DFT results

According to r2SCAN+rVV10, monoclinic CsScP2S7 (space group C2, No. 5) has an elastic constant (C46) of -2.0 GPa.

At the DFT-r2SCAN level, BaSrNi2 (space group Amm2) shows a plasma frequency of 2.35 eV, a rms Fermi velocity of 3.33 ×10⁵ m/s, a resistivity times mean free path of 31.5 ×10⁻¹⁶ Ω m², a lowest plasma frequency of 2.11 eV, a highest plasma frequency of 2.76 eV and a resistivity times mean free path along best axis of 21.5 ×10⁻¹⁶ Ω m².

At the r2SCAN+rVV10 level, FeTiTe2 (space group Pmna) shows a field gradient Vzz (Fe) of 8.15 ×10²¹ V/m², a field gradient's asymmetry (Fe) of 0.25, a field gradient Vzz (Ti) of 5.11 ×10²¹ V/m², a field gradient's asymmetry (Ti) of 0.22, a quadrupole coupling size (Ti) of 30.5 MHz and a highest NQR line (Ti) of 6.51 MHz.

According to r2SCAN+rVV10, monoclinic KBrCl6 (space group C2/m, No. 12) has a hole mass (at 11° from [101]) of 1.7 m_e, a hole mass (along b) of 2.0 m_e and a hole mass (at 9° from [10−1]) of 3.0 m_e.

According to DFT-r2SCAN, tetragonal Rh2Pt3 (space group I4/mmm, No. 139) has a plasma frequency of 6.62 eV, a rms Fermi velocity of 4.45 ×10⁵ m/s, a resistivity times mean free path of 5.50 ×10⁻¹⁶ Ω m², a lowest plasma frequency of 5.56 eV, a highest plasma frequency of 7.09 eV and a resistivity times mean free path along best axis of 4.58 ×10⁻¹⁶ Ω m².

According to HSE06+SOC, electrons in YCuSnSe2S (space group Cmcm) has a highest power factor over relaxation time (300 K) of 28 ×10¹⁰ W/(m K² s), a highest power factor over relaxation time (600 K) of 54 ×10¹⁰ W/(m K² s) and a highest power factor over relaxation time (900 K) of 72 ×10¹⁰ W/(m K² s).

According to DFT-r2SCAN, rhombohedral ScGaO3 (space group R-3c, No. 167) has an electron effective mass of 1.44 electron masses.

At the r2SCAN+rVV10 level, MgCl2·2H2O (space group C2/m) shows an elastic constant (C46) of 6.3 GPa.

According to DFT-HSE06, orthorhombic Ru2Ge3 has a undoped carriers of each sign (600 K) of 1.6e+16 per cm³ and a undoped carriers of each sign (900 K) of 5e+17 per cm³.

At the DFT-r2SCAN level, La2Cu2In (space group P4/mbm) shows a resistivity rise at 300 K of 0.34 % per K, a resistivity at 77 K of 17 μΩ cm, a resistivity of 8nm wire along best of three axes at 300 K of 75 μΩ cm, a current weighted mean free path at 300 K of 2.5 nm, a Drude lifetime at 300 K of 5.6 fs and an electronic thermal conductivity by Wiedemann Franz at 300 K of 9.4 W/(m K).

According to PET-MAD-S 1.6 (machine-learned potential), monoclinic vanadium tetraphosphide (space group C2/c, No. 15) has a volume of 15.7 Å³ per atom.

According to DFT-HSE06, Ce2UAs2N2 (space group C2/m) has a calculated band gap of 1.07 eV.